TlAg2MoCl6 (#148); r2SCAN+U+rVV10; ΔH_f -1.0 eV/atom
YHf4Rh5 (#123); r²SCAN; hyperbolic bandwidth 0.00 eV; mean imaginary part of the interband dielectric function from 800 to 2500 nm 36